Computed values

RuPdZnAl (space group #216) | r2SCAN (remark: metallic, and in good metals electrons carry most of the heat) | bulk over shear modulus: 1.98 | longitudinal sound speed: 5.94 km/s | transverse sound speed: 3.26 km/s | mean sound speed: 3.64 km/s | Debye temperature: 455 K | minimum lattice thermal conductivity: 1.2 W/(m K)
Ba$_2$YO$_3$Br (space group #129) | r2SCAN | bulk over shear modulus: 1.76 | longitudinal sound speed: 4.35 km/s | transverse sound speed: 2.47 km/s | mean sound speed: 2.75 km/s | Debye temperature: 295 K | minimum lattice thermal conductivity: 0.67 W/(m K)
CrIrSbO$_6$ (space group #102) | r²SCAN+U | bulk over shear modulus: 2.23 | longitudinal sound speed: 6.97 km/s | transverse sound speed: 3.69 km/s | mean sound speed: 4.13 km/s | Debye temperature: 556 K | minimum lattice thermal conductivity: 1.6 W/(m K)
Zr$_6$AuZn$_5$ (space group #71) | r2SCAN (remark: metallic, and in good metals electrons carry most of the heat) | bulk over shear modulus: 3.08 | longitudinal sound speed: 4.61 km/s | transverse sound speed: 2.20 km/s | mean sound speed: 2.47 km/s | Debye temperature: 277 K | minimum lattice thermal conductivity: 0.71 W/(m K)
Sr$_2$Ca$_2$Pd$_3$ (space group #12) | r2SCAN (remark: metallic, and in good metals electrons carry most of the heat) | bulk over shear modulus: 2.65 | longitudinal sound speed: 3.27 km/s | transverse sound speed: 1.64 km/s | mean sound speed: 1.84 km/s | Debye temperature: 182 K | minimum lattice thermal conductivity: 0.40 W/(m K)
Sr$_3$Mn$_2$TiO$_9$ (space group #164) | r²SCAN+U | bulk over shear modulus: 1.49 | longitudinal sound speed: 8.02 km/s | transverse sound speed: 4.78 km/s | mean sound speed: 5.29 km/s | Debye temperature: 702 K | minimum lattice thermal conductivity: 1.9 W/(m K)
Ba$_2$CaPt$_7$B$_2$ (space group #166) | r2SCAN (remark: metallic, and in good metals electrons carry most of the heat) | bulk over shear modulus: 2.41 | longitudinal sound speed: 3.92 km/s | transverse sound speed: 2.03 km/s | mean sound speed: 2.27 km/s | Debye temperature: 258 K | minimum lattice thermal conductivity: 0.65 W/(m K)
CaIrGaAl (space group #12) | r2SCAN (remark: metallic, and in good metals electrons carry most of the heat) | bulk over shear modulus: 1.64 | longitudinal sound speed: 4.07 km/s | transverse sound speed: 2.36 km/s | mean sound speed: 2.62 km/s | Debye temperature: 289 K | minimum lattice thermal conductivity: 0.67 W/(m K)
La6Mg23Sb (space group Fm-3m) | r2SCAN (remark: metallic, and in good metals electrons carry most of the heat) | bulk over shear modulus: 1.72 | longitudinal sound speed: 4.71 km/s | transverse sound speed: 2.70 km/s | mean sound speed: 3.00 km/s | Debye temperature: 299 K | minimum lattice thermal conductivity: 0.63 W/(m K)
LaPdPtSi$_2$ (space group #129) | r2SCAN (remark: metallic, and in good metals electrons carry most of the heat) | bulk over shear modulus: 2.35 | longitudinal sound speed: 4.99 km/s | transverse sound speed: 2.60 km/s | mean sound speed: 2.91 km/s | Debye temperature: 328 K | minimum lattice thermal conductivity: 0.82 W/(m K)
TiTaSnC (space group #187) | r2SCAN (remark: metallic, and in good metals electrons carry most of the heat) | bulk over shear modulus: 2.22 | longitudinal sound speed: 5.20 km/s | transverse sound speed: 2.76 km/s | mean sound speed: 3.08 km/s | Debye temperature: 371 K | minimum lattice thermal conductivity: 0.97 W/(m K)
Cr6C2N (space group P-31m) | r2SCAN (remark: metallic, and in good metals electrons carry most of the heat) | bulk over shear modulus: 1.25 | longitudinal sound speed: 7.32 km/s | transverse sound speed: 4.55 km/s | mean sound speed: 5.02 km/s | Debye temperature: 687 K | minimum lattice thermal conductivity: 1.9 W/(m K)
MnCoP2 (space group Pmc21) | r2SCAN (remark: metallic, and in good metals electrons carry most of the heat) | bulk over shear modulus: 1.29 | longitudinal sound speed: 7.29 km/s | transverse sound speed: 4.50 km/s | mean sound speed: 4.97 km/s | Debye temperature: 652 K | minimum lattice thermal conductivity: 1.8 W/(m K)
thallium gallium telluride (TlGaTe$_2$) (space group #140) | r²SCAN+rVV10 | bulk over shear modulus: 1.71 | longitudinal sound speed: 2.69 km/s | transverse sound speed: 1.54 km/s | mean sound speed: 1.71 km/s | Debye temperature: 163 K | minimum lattice thermal conductivity: 0.33 W/(m K) [measured: Debye temperature 155 K (TlSe type)]
Ba4AlSbO8 (space group Cmmm) | r2SCAN | bulk over shear modulus: 2.03 | longitudinal sound speed: 5.20 km/s | transverse sound speed: 2.83 km/s | mean sound speed: 3.16 km/s | Debye temperature: 379 K | minimum lattice thermal conductivity: 0.98 W/(m K)
C$_{28}$H$_{32}$Br$_2$CuN$_8$O$_2$ (space group #2) | r²SCAN+rVV10 | bulk over shear modulus: 3.12 | longitudinal sound speed: 3.51 km/s | transverse sound speed: 1.66 km/s | mean sound speed: 1.87 km/s | Debye temperature: 261 K | minimum lattice thermal conductivity: 0.83 W/(m K)
Bi$_6$TiV$_2$O$_{16}$ (space group #5) | r2SCAN | bulk over shear modulus: 1.87 | longitudinal sound speed: 3.65 km/s | transverse sound speed: 2.04 km/s | mean sound speed: 2.27 km/s | Debye temperature: 277 K | minimum lattice thermal conductivity: 0.72 W/(m K)
CoNb3S6 (space group P6322) | r2SCAN (remark: metallic, and in good metals electrons carry most of the heat) | bulk over shear modulus: 1.38 | longitudinal sound speed: 5.79 km/s | transverse sound speed: 3.51 km/s | mean sound speed: 3.88 km/s | Debye temperature: 445 K | minimum lattice thermal conductivity: 1.1 W/(m K)
Ba$_7$B$_4$S$_{13}$ (space group #15) | r²SCAN+rVV10 | bulk over shear modulus: 1.79 | longitudinal sound speed: 4.16 km/s | transverse sound speed: 2.35 km/s | mean sound speed: 2.62 km/s | Debye temperature: 264 K | minimum lattice thermal conductivity: 0.57 W/(m K)
Ba2ZnInN (space group P21/m) | r²SCAN+rVV10 (remark: metallic, and in good metals electrons carry most of the heat) | bulk over shear modulus: 2.99 | longitudinal sound speed: 3.05 km/s | transverse sound speed: 1.47 km/s | mean sound speed: 1.65 km/s | Debye temperature: 160 K | minimum lattice thermal conductivity: 0.35 W/(m K)
YIrPdIn (space group #216) | r2SCAN (remark: metallic, and in good metals electrons carry most of the heat) | bulk over shear modulus: 5.35 | longitudinal sound speed: 3.92 km/s | transverse sound speed: 1.52 km/s | mean sound speed: 1.72 km/s | Debye temperature: 193 K | minimum lattice thermal conductivity: 0.55 W/(m K)
Sr2Pd4AsP3 (space group P-4m2) | r2SCAN (remark: metallic, and in good metals electrons carry most of the heat) | bulk over shear modulus: 2.89 | longitudinal sound speed: 4.75 km/s | transverse sound speed: 2.31 km/s | mean sound speed: 2.60 km/s | Debye temperature: 292 K | minimum lattice thermal conductivity: 0.74 W/(m K)
LaAgTe$_2$ (space group #10) | r²SCAN+rVV10 | bulk over shear modulus: 2.77 | longitudinal sound speed: 3.01 km/s | transverse sound speed: 1.49 km/s | mean sound speed: 1.67 km/s | Debye temperature: 154 K | minimum lattice thermal conductivity: 0.32 W/(m K)
MgCdSe$_2$ (space group #7) | r²SCAN+rVV10 | bulk over shear modulus: 2.86 | longitudinal sound speed: 3.79 km/s | transverse sound speed: 1.85 km/s | mean sound speed: 2.08 km/s | Debye temperature: 209 K | minimum lattice thermal conductivity: 0.48 W/(m K)
Sr$_5$Fe$_4$MoO$_{15}$ (space group #12) | r²SCAN+U | bulk over shear modulus: 1.87 | longitudinal sound speed: 7.04 km/s | transverse sound speed: 3.93 km/s | mean sound speed: 4.38 km/s | Debye temperature: 571 K | minimum lattice thermal conductivity: 1.6 W/(m K)
Ni6Rh2Zn (space group C2/m) | r2SCAN (remark: metallic, and in good metals electrons carry most of the heat) | bulk over shear modulus: 2.33 | longitudinal sound speed: 5.81 km/s | transverse sound speed: 3.04 km/s | mean sound speed: 3.40 km/s | Debye temperature: 447 K | minimum lattice thermal conductivity: 1.3 W/(m K)
MoZnAl2 (space group I-4m2) | r2SCAN (remark: metallic, and in good metals electrons carry most of the heat) | bulk over shear modulus: 1.36 | longitudinal sound speed: 6.98 km/s | transverse sound speed: 4.25 km/s | mean sound speed: 4.70 km/s | Debye temperature: 574 K | minimum lattice thermal conductivity: 1.5 W/(m K)
dilithium naphthalenedicarboxylate (C$_{12}$H$_6$Li$_2$O$_4$) (space group #14) | r²SCAN+rVV10 | bulk over shear modulus: 2.28 | longitudinal sound speed: 5.68 km/s | transverse sound speed: 2.98 km/s | mean sound speed: 3.34 km/s | Debye temperature: 472 K | minimum lattice thermal conductivity: 1.5 W/(m K)
CoMn$_3$O$_8$ (space group #166) | r²SCAN+U+rVV10 | bulk over shear modulus: 1.55 | longitudinal sound speed: 5.62 km/s | transverse sound speed: 3.31 km/s | mean sound speed: 3.67 km/s | Debye temperature: 501 K | minimum lattice thermal conductivity: 1.4 W/(m K)
ZrPt$_2$Cu (space group #59) | r2SCAN (remark: metallic, and in good metals electrons carry most of the heat) | bulk over shear modulus: 2.87 | longitudinal sound speed: 4.54 km/s | transverse sound speed: 2.21 km/s | mean sound speed: 2.49 km/s | Debye temperature: 296 K | minimum lattice thermal conductivity: 0.80 W/(m K)
AgPdTe4 (space group C2/m) | r²SCAN+rVV10 (remark: metallic, and in good metals electrons carry most of the heat) | bulk over shear modulus: 2.29 | longitudinal sound speed: 3.18 km/s | transverse sound speed: 1.67 km/s | mean sound speed: 1.87 km/s | Debye temperature: 188 K | minimum lattice thermal conductivity: 0.42 W/(m K)
Ba$_4$Ru$_2$WO$_{12}$ (space group #160) | r2SCAN | bulk over shear modulus: 1.89 | longitudinal sound speed: 5.23 km/s | transverse sound speed: 2.91 km/s | mean sound speed: 3.25 km/s | Debye temperature: 403 K | minimum lattice thermal conductivity: 1.1 W/(m K)